{"formula": "Pr2CN2O2", "sg": "P-3m1, trigonal", "xc": "PBEsol", "remark": "doubtful: the cell may not be fully relaxed", "unit cell volume (Z = 1) [Å³]": 105.3}
{"formula": "CrSbSe4", "sg": "C2/m", "xc": "r2SCAN+rVV10", "unit cell volume (12 atoms) [Å³]": 286.8}
{"formula": "CaMgAgInSe4", "sg": "I-4, tetragonal", "xc": "r2SCAN", "unit-cell volume [Å³]": 467.9, "number of atoms in the cell": 16}
{"formula": "ZnAlPSe", "sg": "R3m", "xc": "PBEsol+U", "conventional cell volume (hexagonal axes, Z = 3) [Å³]": 253.4, "volume per atom [Å³]": 21.12}
{"formula": "Ta2CO", "sg": "P3m1, trigonal", "xc": "MACE-MPA-0 (machine-learned potential)", "cell volume (4 atoms) [Å³]": 53.47}
{"formula": "Nb2PbC (niobium lead carbide)", "sg": "P6_3/mmc, hexagonal", "xc": "HSE12", "cell volume (8 atoms) [Å³]": 129.6, "volume per atom [Å³]": 16.21}
{"formula": "WTi3Si4 (tungsten titanium silicide)", "sg": "Pmm2, orthorhombic", "xc": "PBEsol", "volume of the unit cell [Å³]": 115.9, "number of formula units Z": 1}
{"formula": "Zn5S3SeTe", "sg": "Imm2, orthorhombic", "xc": "HSE06", "conventional cell volume [Å³]": 445.0, "number of atoms in the cell": 20}